Calculations on monoclinic ordered In0.25Al0.75BAs2 [No. 8] with PBEsol (remark: doubtful: it relaxed to a cell whose proportions differ from the given one's by over 8%) yield a density of states within about 0.4 eV of the Fermi energy of 0.109 states/eV per atom. Calculations on the (01-12) surface plane of 57R-silicon carbide (top layer SiC (out of Si4C4), then a half layer of Si4C4, Si3C3 (out of Si4C4), Si2C2 (out of Si3C3) and Si4C4, from the bulk band edges) with r²SCAN yield a surface ionization potential (IP) of 5.81 eV. Experimentally, SiC (phase not stated) has a surface ionisation energy of 6.5 eV (approximate value). Calculations on tetragonal Ti2NbAlC [No. 123] with r²SCAN yield a plasma frequency of 2.13 eV, an rms band velocity at the Fermi level of 3.16 ×10⁵ m/s, a product of resistivity and mean free path of 36.0 ×10⁻¹⁶ Ω m², a lowest plasma frequency ωp of 2.09 eV, a ħω_p (max) of 2.21 eV and a ρ × λ (best axis) of 31.6 ×10⁻¹⁶ Ω m². Calculations on a Cd-on-Cu antisite defect in orthorhombic copper cadmium germanium selenide (in the growth regime where the defect forms most readily) with r²SCAN with HSE06 band edges yield an energy of defect formation with the Fermi level at the gap centre of 0.36 eV. Calculations on hexagonal Li3P [P63/mmc] with r²SCAN + spin-orbit coupling (remark: The undoped crystal's own electrons and holes change the coefficient by 10 μV/K or more up to 10¹⁸ per cm³ at 900 K, and the second set's often at heavier doping and lower temperature too. Those values hang on the gap, and on giving electrons and holes the same relaxation time. r2SCAN usually makes a gap too narrow. HSE06 gives these bands a gap of 1.28 eV) yield a Seebeck coefficient at zero doping and T = 600 K of -508 uV/K and a Seebeck coefficient at zero doping and T = 900 K of -330 uV/K. With r²SCAN with HSE06 band edges, we obtain for O incorporated on the P sublattice in rhombohedral Cu4SnP10 [No. 160] (crystallographic site 9b, atomic coordinates (0.16, 0.84, 0.83)) (remark: further charges may be stable) an emission linewidth at 300 K for hole capture by the -1 charge state of 0.26 eV. With r²SCAN+SOC, we obtain for cubic Cr3Ir [No. 221] a density of states within about 0.2 eV of the Fermi energy of 1.160 states/eV per atom. Calculations on Rb2CaIrO6 [Fm-3m] with HSE06 yield a calculated Eg of 0.91 eV. Calculations on hexagonal UOs2 [No. 194] with r²SCAN (remark: metallic, and in good metals electrons carry most of the heat) yield a B/G of 7.98, a longitudinal sound velocity of 3.72 km s⁻¹, a speed of sound (transverse waves) of 1.22 km s⁻¹, a vm of 1.39 km s⁻¹, a θ_Debye of 158 K and a κ_min of 0.50 W/m·K. With r²SCAN+U, we obtain for orthorhombic CsVOF3 [No. 55] (T/K = 300) a κL along a of 0.66 W/m·K and a lattice thermal conductivity along the b axis of 0.54 W/m·K. With r²SCAN+rVV10 with HSE06 band edges, we obtain for a tetragonal In(110)/tetragonal La2O2Te(103) Schottky contact (remark: this method failed a lab check: a barrier's change between two metals on one substrate) an n-type Schottky barrier height of 1.57 eV and a p-type Schottky barrier height of 1.04 eV. Calculations on monoclinic PdTeO3 [No. 11] with rev-vdW-DF2 yield an Im(ñ) at 193 nm of 1.547.